Within r2SCAN+rVV10, Na3 Pu2 Se6 Y1 (No. 12) is found to have an E above hull of 0.0 meV atom⁻¹, an atomization energy per atom of 4.45 eV atom⁻¹, a ρ of 5.96 g/cm³ and a formation energy per atom including spin-orbit coupling of -1.826 eV atom⁻¹.
Within TM, Al2 Co1 Pt1 (No. 4) is found to have a DOS within ~0.4 eV of EF of 0.384 states/eV per atom, a spin polarization near the Fermi level of -25.80 % and a largest on-site spin moment of 1.027 μ_B.